- CdSbP (space group #5): HSE06+D3 unit-cell volume (12 atoms) 299.6 Å³
- CuNb5 (space group Cmmm): HSE unit-cell volume 204.7 Å³, number of formula units Z 2
- SrZrO3 (space group #63): r²SCAN unit-cell volume (Z = 8) 556.8 Å³
- La5Bi3 (space group #193): SevenNet-0 (machine-learned potential) unit-cell volume 553.4 Å³, number of atoms in the cell 16, volume per atom 34.59 Å³
- AgBiTe2 (space group #160): r²SCAN+rVV10 unit-cell volume (hexagonal axes, Z = 3) 446.1 Å³, volume per atom 37.17 Å³
- In6Al3GaP10 (space group #5): GGA-PBEsol (remark: doubtful: it relaxed to a cell whose proportions differ from the given one's by over 8%) unit-cell volume 930.6 Å³, number of atoms in the cell 40
- Rb6BiAs (space group P4/mmm): GGA-PBEsol unit-cell volume 324.3 Å³, number of formula units Z 1
- Mn4NiO5 (space group #38): PBE+U unit-cell volume (40 atoms) 517.2 Å³
- Ag2CoSnS4 (space group #82): MACE-MPA-0 (machine-learned potential) unit-cell volume (Z = 2) 365.6 Å³
- GaAlSb2 (space group #115): GGA-PBE unit-cell volume 239.9 Å³, number of formula units Z 2
- Sc2AuAl (space group P4/mmm): r²SCAN unit-cell volume 77.28 Å³, number of atoms in the cell 4
- calcite-type InBO3 (space group R-3c): r²SCAN unit-cell volume (hexagonal axes) 314.7 Å³, number of atoms in the cell 30
- Cs3Cr2H3F6 (space group R3m): r²SCAN+rVV10 unit-cell volume (hexagonal axes, 42 atoms) 748.9 Å³, volume per atom 17.83 Å³
- Pt2B (space group #194): optPBE-vdW unit-cell volume (Z = 2) 79.27 Å³
- In5As4Sb (space group #119): GFN1-xTB (tight binding) unit-cell volume 588.1 Å³, number of formula units Z 2, volume per atom 29.40 Å³
- TiO2 (space group #154): PBE+D2 unit-cell volume (9 atoms) 178.5 Å³
- V2NbMo (space group P4/mmm): MACE-MPA-0 (machine-learned potential) unit-cell volume 60.61 Å³, number of formula units Z 1
- KCu3SSe (space group P3m1): r²SCAN unit-cell volume (Z = 1) 146.0 Å³
- TiGe2O6 (space group #5): GGA-PBEsol unit-cell volume (18 atoms) 274.1 Å³, volume per atom 15.23 Å³
- CsNaHf2Ta32Bi4 (space group #123): r²SCAN+rVV10 unit-cell volume 793.2 Å³, number of formula units Z 1
- MgCdZn2Te4 (space group #156): r²SCAN unit-cell volume 251.9 Å³, number of formula units Z 1
- Cs2Ba(TeO3)2 (space group #166): r²SCAN unit-cell volume (hexagonal axes) 778.5 Å³, number of atoms in the cell 33
- PbZn5STe5 (space group #156): r²SCAN unit-cell volume (12 atoms) 352.1 Å³
- Au2Al3Si5 (space group #164): r²SCAN unit-cell volume 1559 Å³, number of atoms in the cell 80
- antifluorite Li2Te: GGA-PBE unit-cell volume 276.5 Å³, number of formula units Z 4, volume per atom 23.04 Å³
- Sr2UNiO6 (space group #225): r²SCAN unit-cell volume 545.1 Å³, number of formula units Z 4
- cubic CaF2: GGA-PBE unit-cell volume 167.7 Å³, number of atoms in the cell 12, volume per atom 13.97 Å³
- CuAlSe2 (space group #194): LDA unit-cell volume 168.7 Å³, number of atoms in the cell 8
- CoTi2WN5 (space group #31): r²SCAN unit-cell volume 178.4 Å³, number of atoms in the cell 18, volume per atom 9.910 Å³
- Ga2AlN3 (space group #36): GGA-PBEsol unit-cell volume (Z = 4) 265.6 Å³
- TiTe2S (space group P21/m): r²SCAN+D3(BJ) unit-cell volume 190.0 Å³, number of atoms in the cell 8
- Mn3Al3Si2Ge (space group #42): r²SCAN unit-cell volume 437.8 Å³, number of atoms in the cell 36